Compound  Space group  Case  Functional  P-wave modulus M as provided to AMSET [GPa]
CdAs2  P41212  temperature: 300, bands: hse06, carriers: holes, doping: 19  strained cells' stresses (r2SCAN+rVV10)  82
calcite-type InBO$_3$  R-3c, No. 167  -  strained cells' stresses (r2SCAN)  278